Calculations on the Mo-Rh-Pt compound Mo3Rh2Pt2 (P-1) with r2SCAN yield an interband ε2 (0.5 eV) of 150, an interband ε2 (0.75 eV) of 97, an interband ε2 (1 eV) of 69, an interband ε2 (1.25 eV) of 54, an interband ε2 (1.5 eV) of 50 and an interband ε2 (2 eV) of 39.

Calculations on magnesium orthogermanate (R-3) with PBEsol yield a mean electronic relative permittivity of 2.840, a long-wavelength refractive index (mean over directions) of 1.685 and a birefringence (extraordinary less ordinary index) of 0.020. Experiment gives Mg2GeO4 (spinel, Fd-3m) a refractive index of 1.768 (at 589 nm).

With r2SCAN+U+rVV10, we obtain for K2Co2Cl7 (P21) a nearest neighbours (Co–Cl) of 2.22 Å and a nearest neighbours (K–Cl) of 3.03 Å.

Calculations on Tl4Y3PaTe8 (R-3m) with r2SCAN+rVV10 yield a nearest neighbours (Y–Te) of 3.09 Å, a nearest neighbours (Pa–Te) of 3.14 Å and a nearest neighbours (Tl–Te) of 3.40 Å.